First-principles data

| Compound | Space group | System | Method | Remark | Result |
|---|---|---|---|---|---|
| V₁₀Si₃O₁₆ | R-3m | double counting: following, bands: r2scan, kelvin: 600 | r²SCAN+DMFT at 600 K, paramagnetic | - | gap of the paramagnet by DMFT 2.8 eV; paramagnet's largest lasting local moment along one axis by DMFT 2.89 μB; largest instantaneous local moment along one axis by DMFT 2.97 μB |
| Y₂Ni₃MnGe₄ | C222 | - | r2SCAN | not the ground state | density of states within about 0.4 eV of the Fermi level 0.454 states/eV per atom; spin polarisation near the Fermi level -1.33 %; largest spin moment on one atom 3.707 μB |
| TaNb₄Mo₅ | P4/mmm | (110) surface, 4.5 Å thick film | PBEsol | - | density of states within about 0.2 eV of the Fermi level 1.434 states/eV per atom |
| Cu₈AuAl₂ | C2/m | - | r2SCAN | - | mean Bader charge (Cu) -0.30 e; mean Bader charge (Au) -0.61 e; mean Bader charge (Al) 1.49 e |